Computed values

When anti-CdI2-type Ti$_2$O in #164 is calculated with PET-OMAD-S (machine-learned potential), the entropy at 298.15 K is 57.00 J/(mol K).
We ran r2SCAN meta-GGA on AlCu$_2$RuSc$_4$ in #166 and found that its convex hull distance ΔE$_{hull}$ is 17 meV/atom, its cohesion energy is 4.65 eV per atom, its D(E$_F$) is 0.56 per eV per atom, its bare linear specific-heat coefficient γ$_b$ is 10.64 mJ/(mol K²) and its crystal density is 5.17 g/cc.
We ran r2SCAN meta-GGA on Ti2Ir5Ge in Pbam and found that its convex hull distance ΔE$_{hull}$ is 0.0 meV/atom, its cohesion energy is 6.90 eV per atom, its D(E$_F$) is 0.36 per eV per atom, its bare linear specific-heat coefficient γ$_b$ is 6.80 mJ/(mol K²), its crystal density is 16.38 g/cc and its formation energy with SOC is -0.774 eV per atom.
We ran r2SCAN meta-GGA on CaZrAs$_2$O$_8$ in #119 and found that its heat capacity at 50 K and constant volume is 26 J/(mol K), its heat capacity at 100 K and constant volume is 88 J/(mol K), its heat capacity at 200 K and constant volume is 172 J/(mol K), its heat capacity at 298 K and constant volume is 217 J/(mol K), its heat capacity at 600 K and constant volume is 270 J/(mol K) and its heat capacity at 1000 K and constant volume is 288 J/(mol K).